First-principles data

We ran r2SCAN+rVV10 on a (100) slab of orthorhombic Sr3P4 (strontium phosphide) in Fdd2 (terminated by P over P and 3 Sr, from the bulk band edges) and found that its E_vac − E_VBM is 3.68 eV.

We ran r2SCAN on a (110) slab of antifluorite dimagnesium carbide (terminated by Mg2C over Mg2C, from the bulk band edges) and found that its E_vac − E_VBM is 4.16 eV.

When the (100) surface of WO3 in P21 is calculated with r2SCAN, the E_vac − E_VBM is 8.24 eV.

When the (11-20) surface of CaZnPH in P63mc (4.0 Å film) is calculated with HISS, the E_vac − E_VBM is 5.34 eV.

When a (0001) slab of trigonal In2HfF6 (indium hafnium fluoride) in P-3m1 (terminated by In over 3 F, from the bulk band edges) is calculated with HSE06, the E_vac − E_VBM is 4.24 eV.

We ran HSE06 on a (101) slab of monoclinic ordered CdSiAs1.5P0.5 in C2 (terminated by As over Cd2Si2AsP, from the bulk band edges) and found that its E_vac − E_VBM is 5.53 eV.

We ran HISS on a freestanding sheet of NpSO5 (+2.4% biaxial strain in its plane) and found that its E_vac − E_VBM is 9.04 eV.

When the (001) surface of Na(H3PO4)(HSO4) in P21 (ending in O over Na, from the bulk band edges) is calculated with HSE06, the E_vac − E_VBM is 8.76 eV.

When a (210) slab of orthorhombic ordered In0.75Ga0.25N in Pmn2_1 is calculated with r2SCAN+rVV10, the E_vac − E_VBM is 5.37 eV.

We ran HSE06 on a (0001) slab of hexagonal SrTiSi3O9 in P-6c2 (terminated by half a plane of SrTi over 3 O, from the bulk band edges) and found that its E_vac − E_VBM is 4.84 eV.

We ran HSE06 on a (11-20) slab of rhombohedral ordered Sn0.125Ge0.875Te in R3m (terminated by Ge4Te4 over SnGe3Te4, from the bulk band edges) and found that its E_vac − E_VBM is 4.57 eV.

We ran r2SCAN on a (001) slab of tetragonal Hf3Ni4Sb4 (hafnium nickel antimonide) in I-42m (terminated by half a plane of Ni over Sb, from the bulk band edges) and found that its E_vac − E_VBM is 4.34 eV.

When the (01-12) surface of Zn2Fe3RhO8 in R-3m (ending in half a plane of Zn over Fe2O4, from the bulk band edges) is calculated with r2SCAN+U, the E_vac − E_VBM is 5.31 eV.

When a freestanding sheet of lutetium oxybromide (LuOBr) is calculated with LDA, the E_vac − E_VBM is 7.29 eV.

We ran HSE06 on a (101) slab of orthorhombic sodium triniobate (NaNb3O8) in Ibam (terminated by half a plane of O over O, from the bulk band edges) and found that its E_vac − E_VBM is 8.87 eV.

When the (001) surface of Cd2Ge2AsP3 in C2 (ending in half a plane of As over Cd, from the bulk band edges) is calculated with r2SCAN, the E_vac − E_VBM is 4.71 eV.

When the (001) surface of Y3VO7 in C2221 (ending in Y over 3 O, from the bulk band edges) is calculated with r2SCAN, the E_vac − E_VBM is 4.17 eV.

We ran HSE06 on a (100) slab of orthorhombic BaLu2O4 (barium lutetium oxide) in Pnma (terminated by half a plane of Ba over O, from the bulk band edges) and found that its E_vac − E_VBM is 3.78 eV.

When the (001) surface of WMoO6 in P21 is calculated with r2SCAN+U+rVV10, the E_vac − E_VBM is 8.14 eV.

We ran HSE06 on a (210) slab of antiperovskite Sr3BiN (terminated by half a plane of SrBi over Sr2N, from the bulk band edges) and found that its E_vac − E_VBM is 2.88 eV.

When the (0001) surface of Cs2NaCrF6 in R-3m (ending in half a plane of Na over Cs, from the bulk band edges) is calculated with r2SCAN+U, the E_vac − E_VBM is 4.59 eV.

When a (10-11) slab of rhombohedral NiPdF6 (nickel palladium fluoride) in R-3 (terminated by half a plane of Ni over F, from the bulk band edges) is calculated with HSE06, the E_vac − E_VBM is 10.61 eV.

When a (100) slab of tetragonal Hf2Pd2InSb (hafnium palladium indium antimonide) in I-42d (terminated by half a plane of Pd over Hf2InSb, from the bulk band edges) is calculated with HSE06, the E_vac − E_VBM is 4.30 eV.

When a (101) slab of triclinic CaNiP2O7 in P-1 (terminated by O over Ni, from the bulk band edges) is calculated with r2SCAN+U, the E_vac − E_VBM is 7.95 eV.

When the (0001) surface of Ga2S3 in R-3m (ending in S over Ga, from the bulk band edges) is calculated with HSE06, the E_vac − E_VBM is 7.07 eV.

We ran HSE06 on a (0001) slab of trigonal holmium oxide (Ho2O3) in P-3m1 (11.5 Å film) (remark: not the ground state) and found that its E_vac − E_VBM is 7.21 eV.

When the (110) surface of Cu3PSe4 in I-42m (ending in Se over 2 Cu, from the bulk band edges) is calculated with r2SCAN, the E_vac − E_VBM is 5.55 eV.

When a (111) slab of orthorhombic LaAuOSe in Cmme (terminated by half a plane of Au over Se, from the bulk band edges) is calculated with r2SCAN, the E_vac − E_VBM is 5.07 eV.

We ran HSE06 on a (311) slab of monoclinic CaGe(PO4)2 in C2/c (terminated by O over half a plane of O and O, from the bulk band edges) and found that its E_vac − E_VBM is 9.50 eV.

We ran PBEsol on a (010) slab of monoclinic Pb4AsI5 in C2/m (8.9 Å film) and found that its E_vac − E_VBM is 5.17 eV.

When a (001) slab of tetragonal AgMg2AlTe4 (silver magnesium aluminum telluride) in I-42m (terminated by half a plane of Mg over 2 Te, from the bulk band edges) is calculated with HSE06, the E_vac − E_VBM is 6.83 eV.

When a (110) slab of orthorhombic SrAlO(BO3) in Pccn (terminated by O over O, from the bulk band edges) is calculated with HSE06, the E_vac − E_VBM is 8.25 eV.